Simulation summary

Ag₂InGaF₆ (C2/m) was studied in LDA, where its unit cell volume (20 atoms) equals 257.0 Å³. Within r²SCAN, YNiAl (P-62m) is found to have a unit cell volume (9 atoms) of 162.3 Å³. CuBr (P6222) was studied in HSE06+D3, where its unit cell volume equals 120.4 Å³ and its number of formula units Z equals 3. Al3C (P6322) was studied in r²SCAN, where its unit cell volume (Z = 2) equals 105.5 Å³. Within PBEsol, BeHg₃STe₃ (R3m) is found to have a unit cell volume (hexagonal axes) of 697.5 Å³ and a number of formula units Z of 3. Within r²SCAN, cadmium silicon phosphide chalcopyrite is found to have a unit cell volume (16 atoms) of 339.4 Å³ and a volume per atom of 21.21 Å³. Within r2SCAN+rVV10, Au2Bi3 (P63/mmc) is found to have a unit cell volume (Z = 2) of 269.9 Å³. Cs₂BaI₄ (Fd-3m) was studied in PBE, where its unit cell volume equals 3762 Å³ and its number of atoms in the cell equals 56. Within vdW-DF3-opt1, Hf3S5Te (P3m1) is found to have a unit cell volume of 205.9 Å³ and a number of atoms in the cell of 9. Within PET-MAD-S 1.6 (machine-learned potential), GaAlNAs (Pmm2) is found to have a unit cell volume (4 atoms) of 64.21 Å³. Within r²SCAN, CdAl₄As₄S (P1) is found to have a unit cell volume of 231.1 Å³, a number of atoms in the cell of 10 and a volume per atom of 23.11 Å³. PtCu5 (C2/m) was studied in r²SCAN, where its unit cell volume (12 atoms) equals 146.9 Å³.